Computed values

With MACE-MPA-0 (machine-learned potential), we obtain for Hg<sub>3</sub>Mg<sub>3</sub>S<sub>5</sub>Te (space group #156) a unit cell volume (12 atoms) of 318.3 Å³.
Calculations on Na<sub>3</sub>NbS<sub>2</sub>Se<sub>2</sub> (space group #35) with vdW-DF-C09 yield a unit cell volume of 659.9 Å³ and a number of atoms in the cell of 16.
Calculations on RbNaZn2Sb2 (space group P-3m1) with r2SCANh yield a unit cell volume of 176.0 Å³ and a number of formula units Z of 1.
With r2SCAN+rVV10, we obtain for La5In2Bi2 (space group Cmce) a unit cell volume of 1231 Å³ and a number of formula units Z of 4.
With DFT (PBE), we obtain for fluorite TiO2 (space group Fm-3m) a unit cell volume of 113.2 Å³, a number of formula units Z of 4 and a volume per atom of 9.430 Å³.
Calculations on Rb2SiBr6 (space group Fm-3m) with r2SCAN+rVV10 yield a unit cell volume (36 atoms) of 1091 Å³ and a volume per atom of 30.30 Å³.
With r2SCAN+U, we obtain for CuCoCrO4 (space group P4122) a unit cell volume (28 atoms) of 270.5 Å³.
With DFT (PBEsol), we obtain for ScBi<sub>2</sub>FeO<sub>6</sub> (space group #146) a unit cell volume (hexagonal axes) of 388.1 Å³, a number of atoms in the cell of 30 and a volume per atom of 12.94 Å³.